{"compound": "GeAs2Te4", "space_group": "R-3m, #166", "method": "r²SCAN+rVV10", "monolayer electron affinity χ [eV]": 4.27, "single-layer thickness (outermost atoms, center to center) [Å]": 10.35, "layer strain upon isolation from the bulk [%]": -0.6, "interlayer distance in the bulk crystal [Å]": 13.26, "d_min (interlayer, atom to atom) [Å]": 3.78}
{"compound": "Be2(AsO4)(OH)·2H2O", "space_group": "P21/c", "method": "r²SCAN+rVV10", "monolayer electron affinity χ [eV]": 1.50, "single-layer thickness (outermost atoms, center to center) [Å]": 6.89, "interlayer distance in the bulk crystal [Å]": 5.73, "d_min (interlayer, atom to atom) [Å]": 1.62}
{"compound": "TlCaVO4", "space_group": "P21/m, #11", "method": "r²SCAN+rVV10", "monolayer electron affinity χ [eV]": 2.26, "single-layer thickness (outermost atoms, center to center) [Å]": 5.63, "interlayer distance in the bulk crystal [Å]": 7.03, "d_min (interlayer, atom to atom) [Å]": 3.02}
{"compound": "Mn3Sb2O4I4", "space_group": "Cmce, #64", "method": "r²SCAN+U+rVV10", "monolayer electron affinity χ [eV]": 3.57, "single-layer thickness (outermost atoms, center to center) [Å]": 4.26, "interlayer distance in the bulk crystal [Å]": 6.80, "d_min (interlayer, atom to atom) [Å]": 3.93}
{"compound": "ZrSe2", "space_group": "P-6m2", "system": "layer: kind 2 of 3", "method": "r²SCAN+rVV10", "monolayer electron affinity χ [eV]": 5.58, "single-layer thickness (outermost atoms, center to center) [Å]": 3.35, "layer strain upon isolation from the bulk [%]": -1.2, "interlayer distance in the bulk crystal [Å]": 6.42, "d_min (interlayer, atom to atom) [Å]": 3.79}